Computed values

KHfO3 (space group C2/m); HSE06+BSE; binding energy of the lowest direct exciton 2.276 eV; energy of the lowest bright exciton 3.631 eV; refractive index at 589 nm with excitons 1.966
Sr2BiSbO4BrCl (space group Pm), at 4 GPa; HSE06+BSE; binding energy of the lowest direct exciton 0.698 eV; energy of the lowest bright exciton 4.101 eV; refractive index at 589 nm with excitons 2.183